Simulation summary

[DFT (r2SCAN)] aluminum titanium nitride (AlTiN2) [R-3m, rhombohedral], dilute limit of Cd doping: heat of solution of Cd = 2.56 eV, heat of solution of Cd at saturation = 2.56 eV, change of volume by one atom of Cd = 7.2 Å³